DFT results

compound; symmetry; method; result
Zr3VO; Pm-3m; PBEsol+U; cell volume (Z = 1) 84.96 Å³
Pb2EuI6; R-3m; r2SCAN+rVV10; unit cell volume (hexagonal axes, 27 atoms) 1155 Å³
rutile (TiO2); -; GFN1-xTB (tight binding); cell volume V (Z = 2) 55.60 Å³
VRu5ZrN7; R3m; MACE-MPA-0 (machine-learned potential); "cell volume V (hexagonal axes) 456.7 Å³; number of atoms in the cell 42"
La2Pt8Sb; Amm2; r2SCAN; conventional cell volume (Z = 2) 437.8 Å³
YAuIn; P-62m; r2SCAN; "cell volume V 205.0 Å³; number of atoms in the cell 9"
PdAgZnAl; F-43m; PET-OMat-S (machine-learned potential); "cell volume (Z = 4) 244.5 Å³; volume per atom 15.28 Å³"
LuAuSn; P63mc; PBEsol; "conventional cell volume 132.4 Å³; number of formula units Z 2"
VCr2; I4/mmm; r2SCAN; "cell volume 70.83 Å³; number of formula units Z 2"
BaSrHfZrO6; I-4; BLYP; "conventional cell volume 299.9 Å³; number of atoms in the cell 20"
AgSn; Pmma; PBEsol; "unit-cell volume 84.54 Å³; number of formula units Z 2"
Sr3V2O8; C2/m; r2SCAN; "volume of the unit cell 367.5 Å³; number of atoms in the cell 26"